According to DFT-r2SCAN, Ba3BiO6 (R-3) has a logarithmic volume derivative of the magnetic moment of 0.23 and a bulk modulus of elasticity of 69.8 GPa.

At the r²SCAN+rVV10 level, RbSn4S8 (C2/m) shows a volume per atom of 29.8 Å³ per atom.